First-principles data

- Ti₄AgGaC₂ in P6₃/mmc, no. 194: r2SCAN magnetisation 0.062 T, spin polarisation at Fermi level -24 %
- La₃Y₂NbN₆ in C2/m, no. 12: r2SCAN electrons per atom (filled shells, La 5d) 1.6, band centre from the Fermi level (filled shells, La 5d) -3.05 eV, electrons per atom (filled shells, La 4f) 0.2, band centre from the Fermi level (filled shells, La 4f) -2.59 eV, electrons per atom (filled shells, Y 4d) 1.4, band centre from the Fermi level (filled shells, Y 4d) -3.24 eV